First-principles data

Crystal; Space group; Functional; Electron effective mass along [010] [m0]
Rb2ScPuSe4; P2/m; r2SCAN+rVV10; 5.2